At the r²SCAN+rVV10 level, Cs2CaGeBr6 (space group Fm-3m) shows a convex hull distance ΔE_hull of 28 meV per atom, an energy of cohesion of 3.39 eV atom⁻¹ and a theoretical density of 4.07 g/cm3.
At the r2SCAN level, CaAu6Zn2 (space group P6/mmm) shows a K0 of 95 GPa.
According to r²SCAN+rVV10, KYSnBr6 (space group P-31c) has a me* of 7.30 m_0.
According to r2SCAN, Sr3La(CN2)2F5 (space group Cm) has a position of the strongest Raman peak of 93 cm^-1, an integrated intensity of the strongest Raman line as a percentage of the total of 14, a Raman scattering efficiency of the most intense mode of 69 ×10⁻⁹ per cm per sr, a Raman efficiency (total) of 510 ×10⁻⁹ per cm per sr and a directionally averaged high-frequency permittivity of 3.06.
At the r²SCAN+rVV10 level, CdGe7P2 (space group I-4m2) shows a ΔHf of -0.02 eV atom⁻¹.
At the r²SCAN+SOC level, HfZrRuZn (space group I4/mmm) (on the lattice of HfNbRuZn) shows an electronic density of states near the Fermi level (within about 0.2 eV) of 0.287 states/eV per atom.
According to r²SCAN with HSE06 band edges, interstitial Al in Y4Al2O9 (space group P2_1/c) (remark: further charges may be stable) has an E_ZPL (hole capture, initial charge +1) of 3.88 eV, a Franck–Condon shift for hole capture at charge +1 of 1.32 eV, an avg. phonon energy (h⁺ capture at q = +1) of 68 meV, a HR factor S, lower limit (h⁺ capture, charge state +1) of 19.3, a classical energy barrier for hole capture by multiphonon emission at charge +1 of 1.24 eV and a vertical emission energy for radiative hole capture by the +1 state of 2.56 eV.
According to r2SCAN, Sc3Pt4Zn (space group P4/mmm) has a color coordinate L* of 72, a color coordinate a* of 6, a CIELAB b* of 1 and a chroma C* of 6.
At the HSE06 level, PbHg10RuSe4S8 (space group P1) shows a theoretical energy band gap of 1.13 eV.
According to r²SCAN+rVV10, Pnma IrSi(010) on P-4m2 AlInP2(100) [zincblende (110)] has a shortest interatomic distance across the interface of 2.28 Å and an interface dipole of 0.126 eV.
According to HSE06, perovskite ErScO3 (remark: 4f moments left out) has a net magnetic moment μ of 0.00 μ_B/atom.
According to r²SCAN shifted to the HSE06 gap with spin–orbit coupling, C10H10BiN11 (space group Cmc2_1) has an E_onset (direct absorption, α = 1/μm) of 3.68 eV, a theoretical E_onset − Eg of 0.04 eV, an E_onset (direct absorption, α = 10/μm) of 3.86 eV, an α_direct at λ = 589 nm of 0.00 per μm and a photovoltaic efficiency limit of a 0.5 μm film from direct optical transitions of 0.6 %.